Calculated properties

Calculations on GdNHBr in P63mc with r2SCAN+rVV10 yield a F_vib including zero-point energy at 50 K of 101 meV per atom, a F_vib including zero-point energy at 100 K of 97 meV per atom, a F_vib including zero-point energy at 200 K of 82 meV per atom, a F_vib including zero-point energy at 298 K of 60 meV per atom, a F_vib including zero-point energy at 600 K of -45 meV per atom and a F_vib including zero-point energy at 1000 K of -236 meV per atom. With r2SCAN+U, we obtain for dimanganese diphosphate in P2_1/c a F_vib including zero-point energy at 50 K of 88 meV per atom, a F_vib including zero-point energy at 100 K of 87 meV per atom, a F_vib including zero-point energy at 200 K of 78 meV per atom, a F_vib including zero-point energy at 298 K of 63 meV per atom, a F_vib including zero-point energy at 600 K of -14 meV per atom and a F_vib including zero-point energy at 1000 K of -169 meV per atom. With r2SCAN meta-GGA, we obtain for AlTi4N3 in P63/mmc a F_vib including zero-point energy at 50 K of 72 meV per atom, a F_vib including zero-point energy at 100 K of 71 meV per atom, a F_vib including zero-point energy at 200 K of 66 meV per atom, a F_vib including zero-point energy at 298 K of 53 meV per atom, a F_vib including zero-point energy at 600 K of -20 meV per atom and a F_vib including zero-point energy at 1000 K of -172 meV per atom. With r2SCAN+rVV10, we obtain for AgBr5Pb2 in C2/c a F_vib including zero-point energy at 50 K of 12 meV per atom, a F_vib including zero-point energy at 100 K of 1 meV per atom, a F_vib including zero-point energy at 200 K of -36 meV per atom, a F_vib including zero-point energy at 298 K of -85 meV per atom, a F_vib including zero-point energy at 600 K of -280 meV per atom and a F_vib including zero-point energy at 1000 K of -599 meV per atom. With r2SCAN meta-GGA, we obtain for Rb2SnSi3O9 in P63/m a F_vib including zero-point energy at 50 K of 82 meV per atom, a F_vib including zero-point energy at 100 K of 80 meV per atom, a F_vib including zero-point energy at 200 K of 70 meV per atom, a F_vib including zero-point energy at 298 K of 53 meV per atom, a F_vib including zero-point energy at 600 K of -32 meV per atom and a F_vib including zero-point energy at 1000 K of -196 meV per atom. Calculations on Ca5F22Zr3 in P2_12_12 with r2SCAN meta-GGA yield a F_vib including zero-point energy at 50 K of 52 meV per atom, a F_vib including zero-point energy at 100 K of 50 meV per atom, a F_vib including zero-point energy at 200 K of 40 meV per atom, a F_vib including zero-point energy at 298 K of 20 meV per atom, a F_vib including zero-point energy at 600 K of -78 meV per atom and a F_vib including zero-point energy at 1000 K of -265 meV per atom. Calculations on BaCdS2 in Pnma with r2SCAN+rVV10 yield a F_vib including zero-point energy at 50 K of 26 meV per atom, a F_vib including zero-point energy at 100 K of 20 meV per atom, a F_vib including zero-point energy at 200 K of -4 meV per atom, a F_vib including zero-point energy at 298 K of -39 meV per atom, a F_vib including zero-point energy at 600 K of -190 meV per atom and a F_vib including zero-point energy at 1000 K of -450 meV per atom. Calculations on Ga2NiTe4 in P1 with r2SCAN+rVV10 yield a F_vib including zero-point energy at 50 K of 23 meV per atom, a F_vib including zero-point energy at 100 K of 16 meV per atom, a F_vib including zero-point energy at 200 K of -10 meV per atom, a F_vib including zero-point energy at 298 K of -47 meV per atom, a F_vib including zero-point energy at 600 K of -206 meV per atom and a F_vib including zero-point energy at 1000 K of -476 meV per atom.